| Compound | Space group | Method | Remark | Result |
|---|---|---|---|---|
| In4SbAs3Sn4S4 | R3m | SevenNet-l3i5 (machine-learned potential) | - | cell volume V (hexagonal axes) 1402 Å³; number of atoms in the cell 48 |
| CaBiO2Cl | P21/m | r²SCAN+rVV10 | - | cell volume V (10 atoms) 194.0 Å³; volume per atom 19.40 Å³ |
| LiNbFePb | F-43m, #216 | r2SCAN | - | cell volume V (Z = 4) 239.3 Å³ |
| SbAsBi6 | R3m, #160 | HSE06 | - | cell volume V (hexagonal axes) 823.6 Å³; number of formula units Z 3; volume per atom 34.32 Å³ |
| KCdLuH6 | P3m1, #156 | SevenNet-0 (machine-learned potential) | doubtful: it relaxed to a cell whose proportions differ from the given one's by over 8% | cell volume V 109.8 Å³; number of formula units Z 1; volume per atom 12.20 Å³ |
| CaAl2O4 | P21/m | rigid-ion Morse (force field) | - | cell volume V (Z = 2) 143.5 Å³ |
| TiAgCoCu | Pmmm, #47 | MACE-MPA-0 (machine-learned potential) | doubtful: it relaxed to a cell whose proportions differ from the given one's by over 8% | cell volume V (Z = 1) 56.05 Å³ |
| Ba3SrTaNbO9 | P3m1, #156 | MACE-MPA-0+D3(BJ) (machine-learned potential) | - | cell volume V (Z = 1) 237.6 Å³ |
| MnRu2Sn | Fm-3m, #225 | r²SCAN+rVV10 | not the ground state | cell volume V (Z = 4) 236.3 Å³ |
| CoSn | P6_3/mmc, #194 | r2SCAN | - | cell volume V (Z = 2) 66.80 Å³ |
| Ti3Cu2Ag | P4/nmm | r2SCAN | - | cell volume V (12 atoms) 183.6 Å³ |
| CaMgSeS | Amm2 | PBEsol | - | cell volume V (16 atoms) 373.7 Å³; volume per atom 23.36 Å³ |
| Ni2Mn5O12 | P-1 | PBE | - | cell volume V 191.0 Å³; number of formula units Z 1 |
| Sr2ScCoO5 | Ima2, #46 | PBE+U | - | cell volume V 523.1 Å³; number of atoms in the cell 36 |
| La6Se5 | C2/m, #12 | r²SCAN+rVV10 | - | cell volume V (Z = 2) 663.7 Å³; volume per atom 30.17 Å³ |
| CdCN2 | R-3m, #166 | r²SCAN+D3(BJ) | - | cell volume V (hexagonal axes) 157.9 Å³; number of formula units Z 3; volume per atom 13.16 Å³ |
| Y2Ni2Cu3 | C2/m | r²SCAN+rVV10 | - | cell volume V (Z = 2) 222.2 Å³; volume per atom 15.87 Å³ |
| NbRu2Mo5 | I4/mmm, #139 | r²SCAN+SOC | - | cell volume V 246.6 Å³; number of atoms in the cell 16 |
| Ta3W | P4/mmm, #123 | PET-OMAD-S (machine-learned potential) | - | cell volume V 68.19 Å³; number of formula units Z 1 |
| MgZrPt2Zn2 | P-3m1 | r2SCAN | - | cell volume V 99.60 Å³; number of formula units Z 1 |
| HfTaO4 | P4/mmm, #123 | MACE-MPA-0 (machine-learned potential) | - | cell volume V 63.91 Å³; number of atoms in the cell 6 |
| dolomite-type CdMgC2O6 | R-3, #148 | PBEsol | - | cell volume V (hexagonal axes) 309.0 Å³; number of formula units Z 3; volume per atom 10.30 Å³ |
| InGa5AsSb5 | Cm, #8 | PBE | - | cell volume V (Z = 2) 719.2 Å³; volume per atom 29.97 Å³ |
| MoIr3 | P6_3/mmc, #194 | PBEsol | - | cell volume V (8 atoms) 113.7 Å³ |
| Cd4SSe3 | P4/mmm, #123 | r²SCAN+rVV10 | - | cell volume V (8 atoms) 176.8 Å³ |
| LaNiAs | P6_3/mmc, #194 | HSE06 | - | cell volume V 122.1 Å³; number of atoms in the cell 6; volume per atom 20.34 Å³ |
| NaLiS2 | P-6m2, #187 | HSE06 | - | cell volume V 81.27 Å³; number of formula units Z 1 |
| Na2YPuO4 | P2/m | r2SCAN | - | cell volume V (8 atoms) 115.1 Å³; volume per atom 14.39 Å³ |
| Cs3Sr2Ta3O10 | P2_1/m, #11 | r²SCAN+rVV10 | - | cell volume V 1644 Å³; number of atoms in the cell 72; volume per atom 22.83 Å³ |
| Sc2CBr | P63/mmc | r2SCAN | - | cell volume V 138.3 Å³; number of formula units Z 2 |
| Fe3Co10Pt | P3m1, #156 | PET-OMat-S (machine-learned potential) | - | cell volume V 160.5 Å³; number of formula units Z 1; volume per atom 11.47 Å³ |
| MnPt | Pnma, #62 | r2SCAN | - | cell volume V (Z = 4) 118.6 Å³ |